Calculated properties

Within DFT-r2SCAN, tetragonal Zn<sub>4</sub>NiMg<sub>5</sub> [P4/mmm] is found to have an incompressibility of 64 GPa.

Sr3IrZn3 [C2/m] was studied in DFT-r2SCAN, where its incompressibility equals 36 GPa.

ZrZnGe2 [P4/nmm] was studied in DFT-r2SCAN, where its incompressibility equals 112 GPa.

Within DFT-r2SCAN, La2Fe2Si2N [C2/m] is found to have an incompressibility of 86 GPa.

Within PET-OMAD-S (machine-learned potential), orthorhombic ordered Zr<sub>0.5</sub>Ti<sub>0.5</sub>C [Pmmn] is found to have an incompressibility of 229 GPa.

orthorhombic VInO<sub>4</sub> [Cmcm] was studied in DFT-PBEsol, where its incompressibility equals 82 GPa. As measured, it has a bulk modulus of 69 GPa (CrVO4-type).

Within DFT-PBE, CsCl-type FeTi is found to have an incompressibility of 194 GPa.

tetragonal Ni<sub>2</sub>Ca<sub>5</sub>As [I4/mcm] was studied in DFT-r2SCAN, where its incompressibility equals 41 GPa.

monoclinic Y<sub>5</sub>LaP<sub>6</sub> [C2/m] was studied in DFT-r2SCAN, where its incompressibility equals 87 GPa.

Within MACE-MPA-0 (machine-learned potential), monoclinic ordered Na<sub>0.5</sub>Cs<sub>0.5</sub>LaTe<sub>2</sub> [P2/m] is found to have an incompressibility of 21 GPa.

Tl9GdTe6 [I4/m] was studied in r2SCAN+rVV10, where its incompressibility equals 30 GPa.

monoclinic TaZr<sub>2</sub>HfN<sub>4</sub> [P2/m] was studied in DFT-r2SCAN, where its incompressibility equals 287 GPa.

cubic AlTlCs<sub>2</sub>F<sub>6</sub> [Fm-3m] was studied in r2SCAN+rVV10, where its incompressibility equals 48 GPa.

monoclinic PdCa<sub>2</sub>Si [P2<sub>1</sub>/m] was studied in DFT-r2SCAN, where its incompressibility equals 49 GPa.

orthorhombic Sn<sub>2</sub>Co<sub>2</sub>Ti [Pmmn] was studied in DFT-r2SCAN, where its incompressibility equals 136 GPa.

SrPt2Ga [R-3m] was studied in DFT-r2SCAN, where its incompressibility equals 121 GPa.

Within r2SCAN+rVV10, orthorhombic IrMgB [Pnma] is found to have an incompressibility of 185 GPa.

SrMg5 [P6/mmm] was studied in DFT-PBEsol, where its incompressibility equals 31 GPa.

Within PET-MAD-S 1.6 (machine-learned potential), Pd2AuTl [Pm-3m] is found to have an incompressibility of 121 GPa.

Within DFT-r2SCAN, cubic Pt<sub>7</sub>Ru [Fm-3m] is found to have an incompressibility of 260 GPa.

Within DFT-r2SCAN, rhombohedral Sc<sub>2</sub>Se<sub>3</sub> [R-3c] is found to have an incompressibility of 72 GPa.

trigonal ScAgS<sub>2</sub> [P3m1] was studied in r2SCAN+rVV10, where its incompressibility equals 77 GPa.

orthorhombic Al<sub>3</sub>TiTa<sub>4</sub> [Fmmm] was studied in SevenNet-l3i5 (machine-learned potential), where its incompressibility equals 161 GPa.

Within DFT-r2SCAN, Mn3Al10 [P63/mmc] is found to have an incompressibility of 102 GPa.

Within DFT-r2SCAN, monoclinic OsBiSr<sub>2</sub>O<sub>6</sub> [C2/m] is found to have an incompressibility of 140 GPa.

tetragonal ZrPbO<sub>4</sub> [I4<sub>1</sub>md] was studied in DFT-r2SCAN, where its incompressibility equals 178 GPa.

monoclinic Pt<sub>2</sub>Ca<sub>3</sub>P<sub>4</sub> [C2/m] was studied in DFT-r2SCAN, where its incompressibility equals 93 GPa.

BaTiIrO6 [P312] was studied in DFT-r2SCAN, where its incompressibility equals 98 GPa.

Within r2SCAN+rVV10, skippenite (Bi<sub>2</sub>TeSe<sub>2</sub>) [R-3m] is found to have an incompressibility of 33 GPa.

orthorhombic BaFe<sub>3</sub>P<sub>3</sub>O<sub>12</sub> [Imma] was studied in r2SCAN+U, where its incompressibility equals 114 GPa.

Within r2SCAN+U, tetragonal Cr<sub>2</sub>AsO<sub>6</sub> [P4<sub>2</sub>/mnm] is found to have an incompressibility of 244 GPa.

Within DFT-r2SCAN, Y4MgRu3 [P4/mmm] is found to have an incompressibility of 93 GPa.